{"formula": "Al₆MgSc₅", "sg": "No. 71", "xc": "r²SCAN", "σ_abs/V for a small spherical nanoparticle in water at λ = 400–700 nm [μm²/μm³]": 13, "σ_abs/V for a small spherical nanoparticle in water at λ = 700–1350 nm [μm²/μm³]": 3.7}
{"formula": "C7H10B2O5", "sg": "P-1", "xc": "r2SCAN+rVV10", "shear elastic modulus [GPa]": 7.4, "Young modulus [GPa]": 19.2, "transverse contraction ratio": 0.31, "crystal density [g/cm^3]": 1.50, "bulk modulus [GPa]": 12.8, "universal anisotropy index (5G_V/G_R + K_V/K_R − 6)": 4.7}
{"formula": "SnCdRb₂Cl₆", "sg": "No. 148", "xc": "HSE", "volume [Å³/atom]": 30.9}
{"formula": "Sc₂CS", "sg": "No. 115", "xc": "AM05", "remark": "doubtful: it includes the strain energy of another functional's geometry", "E_form [eV per atom]": -0.93}
{"formula": "NaSeBr₄", "sg": "No. 2", "xc": "r2SCAN+rVV10 shifted to the HSE06 gap", "refractive index at 589 nm for light polarized along a": 0.41, "refractive index at 589 nm for light polarized along c": 2.81, "RI at 589 nm (⊥ ac plane)": 3.01}
{"formula": "Y₂CN₂O₂", "sg": "No. 194", "xc": "evGW@r2SCAN", "calculated VBM–CBM gap [eV]": 5.82}
{"formula": "Mo₂Ba₅O₁₀", "sg": "No. 9", "xc": "r2SCAN+U", "electron effective mass [m₀]": 9.40}
{"formula": "Sb₂SO₆", "sg": "No. 15", "case": "ε_biax = -2.25% in the (010) plane", "xc": "PBEsol+D3(BJ)", "calculated VBM–CBM gap [eV]": 2.96}
{"formula": "GaAgSeS", "sg": "No. 9", "xc": "r2SCAN + SOC", "intrinsic carrier conc. (T = 600 K) [cm⁻³]": 2.2e+14, "intrinsic carrier conc. (T = 900 K) [cm⁻³]": 2.5e+16}
{"formula": "MnB₄", "sg": "No. 71", "case": "strained +4.5% in shear between [001] and [100]", "xc": "r²SCAN", "average nearest-neighbour interatomic distance [angstrom]": 1.773, "shortest bond length from B to its first coordination sphere [angstrom]": 1.705, "distance from boron to the furthest atom in its first coordination sphere [angstrom]": 2.218}
{"formula": "Sc₂Sr₃O₆", "sg": "No. 139", "xc": "diffusion Monte Carlo on cohesion (with LDA's fixed nodes)", "diffusion Monte Carlo cohesive energy [eV per atom]": 6.00}
{"formula": "AlTi₂N", "sg": "No. 194", "xc": "r²SCAN", "(s11 + s12) at T = 0 K [1/TPa]": 2.85, "elastic compliance constant s13 at T = 0 K [1/TPa]": -0.82, "elastic compliance constant s33 at T = 0 K [1/TPa]": 3.72}
{"formula": "P4₂/mnm ZnF₂(100) grown on Pnma CaSnO₃(001)", "xc": "r2SCAN+rVV10 with HSE06 band edges", "valence band offset of ZnF₂ with respect to CaSnO₃ [eV]": -1.18, "conduction band offset of ZnF₂ with respect to CaSnO₃ [eV]": 0.762}
{"formula": "ordered PbGe₀.₂₅Sn₀.₇₅", "sg": "No. 35", "case": "ε_[001] = +1.2%, uniaxial", "xc": "r2SCAN+SOC", "volume [Å³/atom]": 37.0}
{"formula": "monoclinic HfO₂", "case": "vacancy–vacancy defect pair (VO–VO)", "xc": "HSE", "(+3/+4) transition level above the valence band [eV]": 3.16, "(+3/+4) transition level below the conduction band [eV]": 2.53, "(+2/+3) triple donor level above the valence band [eV]": 3.47, "(+2/+3) triple donor level below the conduction band [eV]": 2.22, "(+1/+2) double donor level above the valence band [eV]": 3.61, "(+1/+2) double donor level below the conduction band [eV]": 2.07}
{"formula": "Cr₅MoSi₂", "sg": "No. 115", "xc": "r²SCAN", "DOS(E_F) [per eV per atom]": 0.58}
{"formula": "CdS", "sg": "No. 160", "xc": "HSE", "unit-cell edge length a [angstrom]": 4.168, "unit-cell edge length c [angstrom]": 50.84}
{"formula": "CaSrNCl", "sg": "No. 166", "xc": "revTPSS", "volume [Å³/atom]": 21.1}
{"formula": "ordered Cd₀.₂Zn₀.₈Se", "sg": "No. 119", "xc": "r²SCAN", "remark": "signs depend on the cell's orientation", "ionic contribution to the Pockels coefficient r51 [pm/V]": 0.46, "ionic contribution to the Pockels coefficient r13 [pm/V]": 0.24}
{"formula": "L12 Ni₃Pt", "case": "(001) biaxial strain, ε_∥ = +1.5%, ε_⊥ = 0", "xc": "WC", "electronic density of states near the Fermi level (within about 0.2 eV) [states/eV per atom]": 1.659, "Fermi velocity averaged over the Fermi surface [10⁵ m/s]": 2.507, "spin polarization near E_F [%]": -65.96, "maximum site-projected spin moment [μB]": 0.740}
{"formula": "ordered Hf₀.₂₅Ti₀.₂₅Zr₀.₅S₂", "sg": "No. 5", "xc": "HSE06+D3", "average distance between Hf and its 6 nearest neighbours [angstrom]": 2.524, "average distance between Ti and its 6 nearest neighbours [angstrom]": 2.438}
{"formula": "TiSrN₂", "sg": "No. 129", "case": "calculated at 600 K", "xc": "r²SCAN", "lattice thermal conductivity along the a axis within a single 100 nm grain [W/m·K]": 4.7, "intragrain lattice thermal conductivity along b for a grain size of 100 nm [W/m·K]": 4.7, "c-axis lattice thermal conductivity of a single 100 nm grain [W/m·K]": 3.6}
{"formula": "C₈H₇BrO₂Ru", "sg": "No. 2", "xc": "DD-RSH-CAM+SOC", "calculated min. direct gap [eV]": 5.719}
{"formula": "ordered Hf₀.₂₅Ti₀.₇₅Zn₂", "sg": "No. 156", "xc": "r²SCAN", "site-projected magnetic moment of Hf [μB]": 0.42}